First-principles data

With r2SCAN+rVV10, we obtain for monoclinic Li3BO3 (lithium orthoborate) (P2/c) a cell volume V (Z = 2) of 116.8 Å³ and a volume per atom of 8.340 Å³.
Calculations on monoclinic Tl4TeSe (P21/m) with r2SCAN+rVV10 yield a cell volume V of 376.1 Å³, a number of formula units Z of 2 and a volume per atom of 31.34 Å³.
With PBE+D3(BJ), we obtain for Cd2Hg2S3Te (P3m1) a cell volume V of 222.2 Å³, a number of formula units Z of 1 and a volume per atom of 27.77 Å³.
Calculations on tetragonal KPb4Se5 (I4/m) with DFT (r2SCAN) yield a cell volume V of 589.2 Å³, a number of atoms in the cell of 20 and a volume per atom of 29.46 Å³.